SnVPt2Se8 (space group P2/m)
functional: DFT-PBEsol
remark: another spin order may be lower
magnetic moment per formula unit: 1.29 μB

ZrNiPt2 (space group I4/mmm)
functional: DFT-r2SCAN
magnetic moment per formula unit: 0.00 μB

Cu2Fe2Nb2O9 (space group P-3c1)
functional: PBE+U
magnetic moment per formula unit: 0.00 μB

Pt4NiCd (space group P4/mmm)
functional: DFT-r2SCAN
remark: doubtful: the run may have ended in a false, metastable or unconverged electronic or spin state
magnetic moment per formula unit: 0.00 μB